We ran r2SCAN+rVV10 on NaBi5S8 (space group C2/m, monoclinic) and found that its cell volume is 714.3 Å³ and its number of formula units Z is 2. We ran r2SCAN on Th2Au3N2 (space group I4/mmm, tetragonal) and found that its cell volume (14 atoms) is 285.0 Å³. We ran r2SCAN on marcasite-type RuAs2 (space group Pnnm, orthorhombic) and found that its cell volume (Z = 2) is 101.2 Å³. When Mn2Ti3N5 (space group Immm, orthorhombic) is calculated with r2SCAN, the cell volume is 189.0 Å³, the number of atoms in the cell is 20 and the volume per atom is 9.450 Å³. We ran r2SCAN+rVV10 on CrZr2AsSe4 (space group C2/m, monoclinic) and found that its cell volume (Z = 4) is 736.3 Å³. We ran PBEsol+D3(BJ) on InBAsSb (space group R3m, rhombohedral) and found that its cell volume (hexagonal axes, 12 atoms) is 264.4 Å³. We ran PBEsol on TbNi4Au (space group F-43m) and found that its cell volume is 321.4 Å³ and its number of atoms in the cell is 24. We ran HSEsol+SOC on In4BAs3Sb2 (space group Cm, monoclinic) and found that its cell volume is 528.3 Å³ and its number of formula units Z is 2. When Li4Hf2Se3S3 (space group P-62m, hexagonal) is calculated with PBE, the cell volume (12 atoms) is 234.5 Å³. When SnPb5C4Ge2 (space group P3m1) is calculated with PET-MAD-S 1.6 (machine-learned potential), the cell volume (12 atoms) is 266.3 Å³. We ran r2SCAN on La2Gd2Si2O7S3 (space group I41/amd) and found that its cell volume (Z = 8) is 2020 Å³. We ran PBE on KScO2 (space group R-3m, rhombohedral) and found that its cell volume (hexagonal axes) is 168.8 Å³ and its number of formula units Z is 3. We ran N12 on Ta2Co5NiAl4 (space group I4/mmm, tetragonal) and found that its cell volume (24 atoms) is 289.8 Å³. When RbCO (space group Fmmm, orthorhombic) is calculated with HSE06, the cell volume is 455.6 Å³ and the number of formula units Z is 8. When ε-TiH2 (space group I4/mmm) is calculated with PET-OMAD-S (machine-learned potential), the cell volume (6 atoms) is 41.70 Å³. We ran HSE06+D3 on NaH2N (space group P-42_1m, tetragonal) and found that its cell volume is 76.46 Å³, its number of atoms in the cell is 8 and its volume per atom is 9.557 Å³.